DFT (PBEsol) predicts that CuCNSe in R3m has a heat capacity at 300 K under constant pressure of 81.36 J/(mol K), a 298.15 K entropy of 115.96 J/(mol K), an isotropically averaged refractive index n(λ → ∞) of 2.240 and a birefringence (n_e − n_o) of 0.441. DFT (PBEsol) gives RuGe in Pm3̄m a heat capacity at 300 K under constant pressure of 47.62 J/(mol K) and a 298.15 K entropy of 60.70 J/(mol K). DFT (PBEsol) gives Hf2CN4 in P-3m1 a heat capacity at 300 K under constant pressure of 120.68 J/(mol K), a 298.15 K entropy of 130.97 J/(mol K), an isotropically averaged refractive index n(λ → ∞) of 2.557 and a birefringence (n_e − n_o) of 0.385. DFT (PBEsol) predicts that Sr2CaTe3 in P-3m1 has a heat capacity at 300 K under constant pressure of 149.04 J/(mol K), a 298.15 K entropy of 265.20 J/(mol K), an isotropically averaged refractive index n(λ → ∞) of 2.541 and a birefringence (n_e − n_o) of 0.002. DFT (PBEsol) predicts that AuGaS₂ in R3̄m has a heat capacity at 300 K under constant pressure of 90.68 J/(mol K), a 298.15 K entropy of 137.80 J/(mol K) and an isotropically averaged refractive index n(λ → ∞) of 3.081. DFT (PBEsol) gives ZrPtIn in F-43m (remark: doubtful: the average over energy may be far from the value at the Fermi level itself, and can even change the other way) a heat capacity at 300 K under constant pressure of 76.23 J/(mol K) and a 298.15 K entropy of 121.26 J/(mol K). DFT (PBEsol) predicts that SrTe₂ in I4/mcm has a heat capacity at 300 K under constant pressure of 75.30 J/(mol K) and a 298.15 K entropy of 143.49 J/(mol K). DFT (PBEsol) gives CaSr₃S₄ in P4/mmm a heat capacity at 300 K under constant pressure of 191.68 J/(mol K), a 298.15 K entropy of 262.08 J/(mol K), an isotropically averaged refractive index n(λ → ∞) of 2.225 and a birefringence (n_e − n_o) of 0.002.